DFT results

When orthorhombic AuPd$_3$Ca$_3$ [Cmcm] is calculated with r²SCAN, the product of resistivity and electron mean free path along the least favourable axis is 25.4 ×10⁻¹⁶ Ω m².
We ran r²SCAN on tetragonal V$_4$SrK$_2$O$_{12}$ [P4/nbm] and found that its principal component of the electric field gradient at the potassium site is 1.33 ×10²¹ V/m², its asymmetry parameter of the electric field gradient at K is 0.18, its magnitude of e²qQ/h at the K site is 1.95 MHz, its highest K NQR frequency is 0.978 MHz, its principal component of the electric field gradient at the strontium site is 1.07 ×10²¹ V/m² and its asymmetry parameter of the electric field gradient at Sr is 0.00.